Simulation summary

LaAuSb (space group No. 194) by r²SCAN+rVV10 -> La-projected mean phonon frequency 107 cm^-1, Au-projected mean phonon frequency 72 cm^-1, Sb-projected mean phonon frequency 118 cm^-1
SbBO4 (space group No. 141) by r²SCAN -> Sb-projected mean phonon frequency 231 cm^-1, B-projected mean phonon frequency 785 cm^-1, O-projected mean phonon frequency 548 cm^-1
C8H4O4Sn (space group No. 5) by r²SCAN+rVV10 -> Sn-projected mean phonon frequency 112 cm^-1, H-projected mean phonon frequency 1660 cm^-1, C-projected mean phonon frequency 888 cm^-1, O-projected mean phonon frequency 487 cm^-1
CaMg3Si4O12 (space group No. 5) by r²SCAN -> Ca-projected mean phonon frequency 234 cm^-1, Mg-projected mean phonon frequency 322 cm^-1, Si-projected mean phonon frequency 592 cm^-1, O-projected mean phonon frequency 517 cm^-1
Ga2GeO5 (space group Pnnm) by r²SCAN -> Ga-projected mean phonon frequency 236 cm^-1, Ge-projected mean phonon frequency 308 cm^-1, O-projected mean phonon frequency 493 cm^-1
BaGeSi3O9 (space group No. 188) by r²SCAN -> Ba-projected mean phonon frequency 88 cm^-1, Ge-projected mean phonon frequency 291 cm^-1, Si-projected mean phonon frequency 599 cm^-1, O-projected mean phonon frequency 524 cm^-1
SrLu2O4 (space group No. 227) by r²SCAN -> Sr-projected mean phonon frequency 154 cm^-1, Lu-projected mean phonon frequency 135 cm^-1, O-projected mean phonon frequency 398 cm^-1
alpha-Cu(NO3)2 by r²SCAN -> Cu-projected mean phonon frequency 191 cm^-1, N-projected mean phonon frequency 930 cm^-1, O-projected mean phonon frequency 495 cm^-1
K2NiF4 (space group No. 139) by r²SCAN+U -> K-projected mean phonon frequency 135 cm^-1, Ni-projected mean phonon frequency 243 cm^-1, F-projected mean phonon frequency 254 cm^-1
PbYCuS3 (space group Pnma) by r²SCAN -> Pb-projected mean phonon frequency 48 cm^-1, Y-projected mean phonon frequency 145 cm^-1, Cu-projected mean phonon frequency 115 cm^-1, S-projected mean phonon frequency 221 cm^-1
MnPtPaO6 (space group No. 15) by r²SCAN -> Mn-projected mean phonon frequency 244 cm^-1, Pt-projected mean phonon frequency 183 cm^-1, Pa-projected mean phonon frequency 135 cm^-1, O-projected mean phonon frequency 433 cm^-1
PtP2O7 (space group No. 14) by r²SCAN -> Pt-projected mean phonon frequency 203 cm^-1, P-projected mean phonon frequency 635 cm^-1, O-projected mean phonon frequency 546 cm^-1
YAuTe2 (space group No. 160) by r²SCAN+rVV10 -> Y-projected mean phonon frequency 136 cm^-1, Au-projected mean phonon frequency 68 cm^-1, Te-projected mean phonon frequency 101 cm^-1
Y2Cu2O5 (space group No. 12) by r²SCAN -> Y-projected mean phonon frequency 172 cm^-1, Cu-projected mean phonon frequency 226 cm^-1, O-projected mean phonon frequency 398 cm^-1
Mn2TiS4 (space group No. 74) by r²SCAN -> average phonon frequency 203 cm^-1, ΘD from the first moment of the phonon DOS 389 K, max. phononic bandgap width 18 cm^-1, zero-point energy 37.7 meV/atom, constant-volume specific heat capacity at 298 K 0.557 kJ/(kg K)
CdSO4·H2O (space group No. 14) by r²SCAN -> Cd-projected mean phonon frequency 117 cm^-1, H-projected mean phonon frequency 1699 cm^-1, S-projected mean phonon frequency 677 cm^-1, O-projected mean phonon frequency 488 cm^-1